According to r²SCAN+rVV10, carbon (C) in No. 69 has a L* (CIELAB colour) of 56, a CIELAB a* of 1, a b* coordinate in CIELAB colour space of 1 and a colour coordinate C* (CIELAB) of 1. According to rev-vdW-DF2, Ta2IrAl3 in No. 194 has a ΔE_f of -0.6 eV/atom. At the DFT-r2SCAN level, a (01-18)-oriented MnNi4Ga3 surface in No. 166 (top layer MnNi4Ga3, then MnNi4Ga3) shows a vertical relaxation of surface gallium (negative towards the centre of the slab) of 0.14 angstrom, a vertical relaxation of surface nickel (negative towards the centre of the slab) of -0.14 angstrom and a vertical relaxation of surface manganese (negative towards the centre of the slab) of 0.12 angstrom. According to DFT-r2SCAN, platinum pyrophosphate (PtP2O7) in No. 14 has a r.m.s. amplitude of vibration of oxygen parallel to the a axis at 298 K of 0.091 angstrom, an RMS atomic displacement (O, b axis, 298 K) of 0.086 angstrom and an rms vibrational amplitude of oxygen in the c direction at 298 K of 0.092 angstrom. According to r²SCAN+rVV10, glassy Ga0.95Zn0.05Ox (remark: a learned potential made the glass) has a harmonic specific heat at 100 K of 0.202 J g⁻¹ K⁻¹, a harmonic specific heat at 150 K of 0.304 J g⁻¹ K⁻¹, a harmonic specific heat at 200 K of 0.384 J g⁻¹ K⁻¹, a harmonic specific heat at 250 K of 0.445 J g⁻¹ K⁻¹, a harmonic specific heat at room temperature of 0.491 J g⁻¹ K⁻¹ and a harmonic specific heat at 400 K of 0.551 J g⁻¹ K⁻¹. At the DFT-r2SCAN level, elpasolite K2NaLuF6 shows a K_0 of 44 GPa. According to DFT-r2SCAN, WNi14Cu in P4/mmm has a minimum Ni–Ni interatomic distance of 2.46 angstrom, a Ni–Cu nearest-neighbor distance of 2.49 angstrom and a W–Ni nearest-neighbor distance of 2.49 angstrom. At the DFT-r2SCAN level, Gd2HfO5 in No. 15 shows a vibrational free energy at 50 K of 56 meV/atom, a vibrational free energy at 100 K of 54 meV/atom, a vibrational free energy at 200 K of 41 meV/atom, a vibrational free energy at 298 K of 21 meV/atom, a vibrational free energy at 600 K of -80 meV/atom and a vibrational free energy at 1000 K of -270 meV/atom. According to DFT-r2SCAN, La4Ga2O9 cuspidine has a vibrational free energy at 50 K of 55 meV/atom, a vibrational free energy at 100 K of 53 meV/atom, a vibrational free energy at 200 K of 41 meV/atom, a vibrational free energy at 298 K of 20 meV/atom, a vibrational free energy at 600 K of -81 meV/atom and a vibrational free energy at 1000 K of -272 meV/atom. At the r²SCAN shifted to the HSE06 gap level, AgTa3O8 in No. 14 shows a long-wavelength limit of the optical refractive index n_∞ of 2.17, an electronic dielectric constant of 4.72, a n at 589 nm of 2.24, a Δn(λ → ∞) of 0.073, a birefringence at 589 nm of 0.085 and an Abbe no. of 25. According to r²SCAN+rVV10, NaGaSn2Cl6 in R3 has a Sn–Cl nearest-neighbor distance of 2.60 angstrom, a Na–Cl nearest-neighbor distance of 2.83 angstrom and a Ga–Cl nearest-neighbor distance of 2.96 angstrom. According to r²SCAN+rVV10, ZrMo2 (110) on top of BP (110) (remark: this method failed a lab check: work of separation) has a work of separation per unit area of 4.00 J/m2. According to DFT-r2SCAN, Th3As2N2 in No. 12 has a ΔE_f of -1.8 eV/atom. According to DFT-r2SCAN, Mg4Ni3Pd in R-3m has a modulus of rigidity (G) of 47.8 GPa, a Young modulus of 123 GPa, a Poisson ratio of 0.29, a mass density of 5.53 g/cm3, an incompressibility K of 97.9 GPa and a universal anisotropy index (5G_V/G_R + K_V/K_R − 6) of 1.7. At the DFT-r2SCAN level, K2RhTe3O12 in No. 166 shows a density-of-states mass of conduction electrons of 8.1 m_0, a conduction band effective density of states N_c at room temperature of 5.8e+20 cm^-3, an energy distance to the next-lowest conduction band with the same spin orientation of 1.42 eV, a hole effective mass of 2.7 m_0, a density of states effective mass of holes of 3.5 m_0 and an effective density of states in the valence band at room temperature of 1.6e+20 cm^-3. According to DFT-r2SCAN, Sm2TiO5 in Pnma has an electron effective mass m* of 2.60 m_0. At the r²SCAN+rVV10 with HSE06 band edges level, a native La interstitial (La_{i}) in La4N2Se3 in No. 15 (remark: further charges may be stable) shows an E(3+/2+) - E_VBM of 1.88 eV, an E_CBM - E(3+/2+) of 0.51 eV, an E(2+/0) - E_VBM of 2.27 eV and an E_CBM - E(2+/0) of 0.11 eV. At the DFT-r2SCAN level, CCTO (CCTO) shows an average Bader charge of Ca of 1.60 e, an average Bader charge of Cu of 1.21 e, an average Bader charge of Ti of 2.35 e and an average Bader charge of O of -1.22 e. At the DFT-r2SCAN level, ZrMnP in No. 189 shows a Mn–P nearest-neighbor distance of 2.43 angstrom and a Zr–P nearest-neighbor distance of 2.69 angstrom. According to DFT-r2SCAN, BaIrGa3 in No. 221 has an Ir–Ga nearest-neighbor distance of 2.42 angstrom and a Ba–Ga nearest-neighbor distance of 3.43 angstrom. At the DFT-HSE06 level, CaMn2P2 in No. 11 (remark: doubtful: it relaxed to a cell whose proportions differ from the given one's by over 8%) shows a magnetic moment of 2.0 μB per atom. At the DFT-r2SCAN level, Ni6SnSb in No. 123 shows a number of 3d electrons per nickel atom in filled states of 8.9, a centre of gravity of the occupied Ni 3d states with respect to the Fermi energy of -2.03 eV, a number of 5s electrons per tin atom in filled states of 1.5, a centre of gravity of the occupied Sn 5s states with respect to the Fermi energy of -8.82 eV, a number of 5p electrons per tin atom in filled states of 3.0 and a centre of gravity of the occupied Sn 5p states with respect to the Fermi energy of -4.77 eV. At the r²SCAN+rVV10 level, TlScSe2 in No. 166 shows a ratio of bulk modulus to shear modulus of 1.70, a speed of longitudinal sound waves of 3.71 km/s, a shear wave velocity of 2.13 km/s, a mean acoustic wave velocity of 2.36 km/s, a Debye temperature of 239 K and a minimum lattice contribution to the thermal conductivity of 0.51 W/mK. According to DFT-r2SCAN, gunningite (ZnSO4·H2O) has a vibrational free energy at 50 K of 139 meV/atom, a vibrational free energy at 100 K of 138 meV/atom, a vibrational free energy at 200 K of 131 meV/atom, a vibrational free energy at 298 K of 118 meV/atom, a vibrational free energy at 600 K of 51 meV/atom and a vibrational free energy at 1000 K of -84 meV/atom.